DFT results

- MgSeF6 (P21/c): r²SCAN incompressibility 26 GPa
- niobium(II) sulfide (#187): PBEsol incompressibility 199 GPa
- trisodium orthovanadate (#31): r²SCAN incompressibility 50 GPa
- Li₄Ca₁₈Ni₅Pd₉N₉ (#47): r²SCAN incompressibility 71 GPa
- HfZrGa (Fmmm): r²SCAN incompressibility 119 GPa
- BaIr₂GaSn (#129): r²SCAN incompressibility 108 GPa
- FePt2SbO8 (Cmmm): r2SCAN+U incompressibility 233 GPa
- RuCo₂Pt₂Al₅ (#38): PET-OMat-S (machine-learned potential) incompressibility 182 GPa